{"formula": "RbCuF₄", "sg": "P2₁/c", "xc": "r2SCAN with spin–orbit coupling", "SOC-corrected r2SCAN band gap [eV]": 1.00}
{"formula": "Hf₂W₂C₃", "sg": "C2/m", "xc": "r²SCAN", "real part of the dielectric function at 633 nm": 5.2, "ε2 at 633 nm": 14}
{"formula": "BaSn₂O₃", "sg": "C2/c", "xc": "r²SCAN", "elastic modulus c46 [GPa]": -1.6}
{"formula": "GdAlO₃ perovskite", "xc": "r2SCAN+D3", "c33 [GPa]": 405, "c44 [GPa]": 150, "c66 [GPa]": 162}
{"formula": "Hf/CdSe(0001) metal-semiconductor junction", "xc": "r²SCAN", "interface energy [J/m^2]": -0.76}
{"formula": "Cu₃V₄Se₈", "sg": "Cm", "xc": "r²SCAN", "mean Bader charge on copper atoms [e]": 0.44, "mean Bader charge on vanadium atoms [e]": 1.37, "mean Bader charge on selenium atoms [e]": -0.85}
{"formula": "RuAl(110) [Pm3̄m]/SrAgP(101̄0) [P6₃/mmc] interface", "xc": "r2SCAN+rVV10", "shortest interfacial contact distance [Å]": 2.25, "interfacial dipole [eV]": 1.31}
{"formula": "Mg₃MoN₄", "sg": "Pmn2₁", "case": "Dy at the Mg position (Dy_Mg), Wyckoff 2a, (x, y, z) = (0, 0.16, 0), μi fixed by the compound's decomposition products", "xc": "r2SCAN with HSE06 band edges", "remark": "further charges may be stable", "formation energy (charge +1, Fermi level at VBM) [eV]": -1.57, "formation energy (charge 0, Fermi level at VBM) [eV]": 1.57}
{"formula": "Bi2Ge2O7", "sg": "P21/c", "xc": "HSE", "theoretical min. direct gap [eV]": 4.86}
{"formula": "ScOsO₄", "sg": "P4̄2₁m", "xc": "r²SCAN", "maximal altermagnetic spin-splitting energy [eV]": 0.45, "average altermagnetic spin splitting [eV]": 0.107, "E(lowest non-altermagnetic order) − E(lowest altermagnetic order) [meV per magnetic atom]": 1.7}
{"formula": "Mg₆Zn₂Ga", "sg": "Immm", "xc": "r²SCAN", "volume-normalised absorption cross-section of a small spherical particle in water over 400–700 nm [μm²/μm³]": 6.6, "volume-normalised absorption cross-section of a small spherical particle in water over 700–1350 nm [μm²/μm³]": 1.9}
{"formula": "Rb₂(HF)(BF₄)F", "sg": "Cm", "xc": "r²SCAN", "electron effective mass m* [m0]": 0.56}
{"formula": "tetragonal As₂O₅", "xc": "HSE", "theoretical energy band gap [eV]": 3.7}
{"formula": "Rb₂MnBr₆", "sg": "Fm3̄m", "xc": "r2SCAN+U+rVV10", "mean Bader charge on rubidium atoms [e]": 0.86, "mean Bader charge on manganese atoms [e]": 1.44, "mean Bader charge on bromine atoms [e]": -0.53}
{"formula": "Ni₀.₁₂₅Mg₀.₈₇₅WO₄", "sg": "P2/c", "case": "disordered solid solution", "xc": "r2SCAN+U", "mean abs. μ_spin in Ni spheres [μ_B]": 1.71}
{"formula": "Cs₂LiCuF₆", "sg": "P3̄m1", "xc": "r²SCAN", "m*_DOS (electrons) [m0]": 26, "conduction-band effective DOS at 300 K [cm^-3]": 3.3e+21, "ΔE to next CB (same spin) [eV]": 0.00, "effective hole mass [m0]": 35, "mh* (DOS) [m0]": 20, "effective density of states at the valence band edge at 300 K [cm^-3]": 2.2e+21}
{"formula": "ErAs/GaAs(001) metal-semiconductor junction", "xc": "r²SCAN", "interface energy [J/m^2]": 0.875}
{"formula": "Ag₂Al", "sg": "Cm", "xc": "r²SCAN", "ε2^inter(0.5 eV)": 81, "ε2^inter(0.75 eV)": 48, "ε2^inter(1 eV)": 30, "ε2^inter(1.25 eV)": 21, "ε2^inter(1.5 eV)": 19, "ε2^inter(2 eV)": 19}
{"formula": "Ba₂SrCu₃F₁₄", "sg": "C2/c", "xc": "r2SCAN shifted to the HSE06 gap", "direct-transition absorption onset at α = 10 × 10⁴ cm⁻¹ [eV]": 1.97, "maximum theoretical PV efficiency for a 0.5-micrometer-thick absorber (direct absorption only) [%]": 15.8}
{"formula": "C₁₂H₁₀Cl₃P", "sg": "C2/c", "xc": "r2SCAN with spin–orbit coupling", "VB spin splitting [meV]": 0.00, "k-linear spin-splitting coefficient of the valence band [eV Å]": 0.00, "spin-orbit-induced spin splitting in the conduction band [meV]": 0.00, "conduction-band spin-splitting coefficient α [eV Å]": 0.00}
{"formula": "C14H9CuNO5", "sg": "P21", "xc": "r2SCAN+rVV10", "shear modulus [GPa]": 7.1, "E-modulus [GPa]": 19.1, "Poisson's coefficient ν": 0.35, "crystal density [g/cm³]": 1.97, "bulk modulus B [GPa]": 18.2, "universal anisotropy index A^U": 6.3}
{"formula": "YCuW₂O₈", "sg": "P1̄", "xc": "r²SCAN", "elastic modulus c44 [GPa]": 54.7, "elastic modulus c55 [GPa]": 58.5, "elastic modulus c66 [GPa]": 58.5, "elastic modulus c14 [GPa]": 11.4, "elastic modulus c15 [GPa]": 19.3, "elastic modulus c16 [GPa]": -10.6}
{"formula": "NbW₂Al", "sg": "P4/mmm", "case": "P4/mmm ordering, 33% unlike pairs", "xc": "r²SCAN", "crystal density [g/cm³]": 12.48, "average nearest-neighbour interatomic distance [Å]": 2.725}
{"formula": "SrLuCuS₃", "sg": "Cmcm", "case": "small electron polaron", "xc": "r²SCAN", "remark": "no self-trapped carrier was found", "EST [eV]": 0.00}